First-principles data

Formula; Symmetry; Theory; Result
TiRuAl₆; #123; HSE06 hybrid DFT; volume of the unit cell (Z = 1) 118.5 Å³
face-centered cubic titanium; -; RPBE; volume of the unit cell (4 atoms) 71.24 Å³
Sr4Al6PoO12; I-43m; r2SCAN meta-GGA; "volume of the unit cell 835.4 Å³; number of atoms in the cell 46"
BaSrMn₂O₆; #225; r2SCAN meta-GGA; "volume of the unit cell 457.6 Å³; number of formula units Z 4"
Ti₂Nb₂C₃; #166; OFR2; volume of the unit cell (hexagonal axes, 21 atoms) 247.0 Å³
MnIr₃; #194; r2SCAN meta-GGA; "volume of the unit cell 111.1 Å³; number of formula units Z 2"
InYSe2; Cmme; DFT (PBEsol); volume of the unit cell (16 atoms) 385.2 Å³
Sc6Ni2In; Immm; r2SCAN meta-GGA; "volume of the unit cell 737.6 Å³; number of atoms in the cell 36"